ZrSe2 in R-3m, at 600 K by r²SCAN+rVV10 => frequency at which the normalised accumulated lattice thermal conductivity for 100 nm crystallites reaches 50% 58 cm⁻¹, frequency at which the normalised accumulated lattice thermal conductivity for 100 nm crystallites reaches 90% 136 cm⁻¹
GaAl2VO6 in R3, at 300 K by r²SCAN+U => frequency at which the normalised accumulated lattice thermal conductivity for 100 nm crystallites reaches 50% 129 cm⁻¹, frequency at which the normalised accumulated lattice thermal conductivity for 100 nm crystallites reaches 90% 353 cm⁻¹
monoclinic WO(P2O7) in C2/m, T = 300 K by r²SCAN+rVV10 => frequency at which the normalised accumulated lattice thermal conductivity for 100 nm crystallites reaches 50% 80 cm⁻¹, frequency at which the normalised accumulated lattice thermal conductivity for 100 nm crystallites reaches 90% 406 cm⁻¹
cubic Tl2PdCl6 in Fm-3m, T = 300 K by r²SCAN+rVV10 => frequency at which the normalised accumulated lattice thermal conductivity for 100 nm crystallites reaches 50% 27 cm⁻¹, frequency at which the normalised accumulated lattice thermal conductivity for 100 nm crystallites reaches 90% 162 cm⁻¹
orthorhombic Ba3BP3O12 in Ibca, T = 300 K by DFT (r2SCAN) => frequency at which the normalised accumulated lattice thermal conductivity for 100 nm crystallites reaches 50% 50 cm⁻¹, frequency at which the normalised accumulated lattice thermal conductivity for 100 nm crystallites reaches 90% 445 cm⁻¹
half-Heusler LuNiBi in F-43m, T = 300 K by DFT (r2SCAN) => frequency at which the normalised accumulated lattice thermal conductivity for 100 nm crystallites reaches 50% 75 cm⁻¹, frequency at which the normalised accumulated lattice thermal conductivity for 100 nm crystallites reaches 90% 120 cm⁻¹
TbScO3 in Pnma, at 300 K by DFT (r2SCAN) => frequency at which the normalised accumulated lattice thermal conductivity for 100 nm crystallites reaches 50% 75 cm⁻¹, frequency at which the normalised accumulated lattice thermal conductivity for 100 nm crystallites reaches 90% 337 cm⁻¹
monoclinic Sn2S3 in P2_1/m, T = 300 K by r²SCAN+rVV10 => frequency at which the normalised accumulated lattice thermal conductivity for 100 nm crystallites reaches 50% 46 cm⁻¹, frequency at which the normalised accumulated lattice thermal conductivity for 100 nm crystallites reaches 90% 136 cm⁻¹
monoclinic Ba2Gd2Si4O13 in C2/c, T = 300 K by DFT (r2SCAN) => frequency at which the normalised accumulated lattice thermal conductivity for 100 nm crystallites reaches 50% 57 cm⁻¹, frequency at which the normalised accumulated lattice thermal conductivity for 100 nm crystallites reaches 90% 292 cm⁻¹
MnGa2TeSe3 in P1, at 600 K by r²SCAN+rVV10 => frequency at which the normalised accumulated lattice thermal conductivity for 100 nm crystallites reaches 50% 40 cm⁻¹, frequency at which the normalised accumulated lattice thermal conductivity for 100 nm crystallites reaches 90% 80 cm⁻¹
orthorhombic ZnSb, T = 300 K by DFT (r2SCAN) => frequency at which the normalised accumulated lattice thermal conductivity for 100 nm crystallites reaches 50% 36 cm⁻¹, frequency at which the normalised accumulated lattice thermal conductivity for 100 nm crystallites reaches 90% 74 cm⁻¹
monoclinic PbV2O6 in C2/m, T = 300 K by r²SCAN+rVV10 => frequency at which the normalised accumulated lattice thermal conductivity for 100 nm crystallites reaches 50% 105 cm⁻¹, frequency at which the normalised accumulated lattice thermal conductivity for 100 nm crystallites reaches 90% 591 cm⁻¹
orthorhombic TeO3 in Pnna, T = 600 K by DFT (r2SCAN) => frequency at which the normalised accumulated lattice thermal conductivity for 100 nm crystallites reaches 50% 79 cm⁻¹, frequency at which the normalised accumulated lattice thermal conductivity for 100 nm crystallites reaches 90% 224 cm⁻¹
monoclinic Tb3ONSe2 in C2/m, T = 300 K by DFT (r2SCAN) => frequency at which the normalised accumulated lattice thermal conductivity for 100 nm crystallites reaches 50% 70 cm⁻¹, frequency at which the normalised accumulated lattice thermal conductivity for 100 nm crystallites reaches 90% 165 cm⁻¹
Cd2TeS in P-4m2, at 300 K by r²SCAN+rVV10 => frequency at which the normalised accumulated lattice thermal conductivity for 100 nm crystallites reaches 50% 37 cm⁻¹, frequency at which the normalised accumulated lattice thermal conductivity for 100 nm crystallites reaches 90% 90 cm⁻¹
orthorhombic CuInO(PO4) in Pnma, T = 600 K by DFT (r2SCAN) => frequency at which the normalised accumulated lattice thermal conductivity for 100 nm crystallites reaches 90% 246 cm⁻¹
monoclinic FeGa2(PO4)3 in C2, T = 300 K by r²SCAN+U => frequency at which the normalised accumulated lattice thermal conductivity for 100 nm crystallites reaches 50% 54 cm⁻¹
monoclinic KLaSiS4 in P2_1, T = 300 K by r²SCAN+rVV10 => frequency at which the normalised accumulated lattice thermal conductivity for 100 nm crystallites reaches 50% 39 cm⁻¹, frequency at which the normalised accumulated lattice thermal conductivity for 100 nm crystallites reaches 90% 244 cm⁻¹
trigonal Na2GeTeO6 in P-31c, T = 300 K by DFT (r2SCAN) => frequency at which the normalised accumulated lattice thermal conductivity for 100 nm crystallites reaches 50% 95 cm⁻¹, frequency at which the normalised accumulated lattice thermal conductivity for 100 nm crystallites reaches 90% 239 cm⁻¹
trigonal Bi2Sn2Te5 in P-3m1, T = 300 K by r²SCAN+rVV10 => frequency at which the normalised accumulated lattice thermal conductivity for 100 nm crystallites reaches 50% 36 cm⁻¹, frequency at which the normalised accumulated lattice thermal conductivity for 100 nm crystallites reaches 90% 96 cm⁻¹
normal spinel Mg2SnO4 in Fd-3m, at 600 K by DFT (r2SCAN) => frequency at which the normalised accumulated lattice thermal conductivity for 100 nm crystallites reaches 50% 106 cm⁻¹, frequency at which the normalised accumulated lattice thermal conductivity for 100 nm crystallites reaches 90% 305 cm⁻¹
Y3CrO6 in R-3, at 600 K by r²SCAN+U => frequency at which the normalised accumulated lattice thermal conductivity for 100 nm crystallites reaches 50% 79 cm⁻¹, frequency at which the normalised accumulated lattice thermal conductivity for 100 nm crystallites reaches 90% 203 cm⁻¹
orthorhombic MnPt3O6 in Cmmm, T = 600 K by r²SCAN+U => frequency at which the normalised accumulated lattice thermal conductivity for 100 nm crystallites reaches 50% 98 cm⁻¹, frequency at which the normalised accumulated lattice thermal conductivity for 100 nm crystallites reaches 90% 252 cm⁻¹
monoclinic Na2CeS3 in C2/m, T = 300 K by DFT (r2SCAN) => frequency at which the normalised accumulated lattice thermal conductivity for 100 nm crystallites reaches 50% 58 cm⁻¹, frequency at which the normalised accumulated lattice thermal conductivity for 100 nm crystallites reaches 90% 146 cm⁻¹